{"formula": "FrCuUTe₃", "sg": "Cmcm", "xc": "r2SCAN+rVV10", "net moment per formula unit [μB]": 0.00}
{"formula": "CsLuCuSe₃", "sg": "Cmcm", "xc": "r2SCAN+rVV10", "remark": "the magnetic order is undecided", "total magnetic moment per formula unit [μB]": 0.33}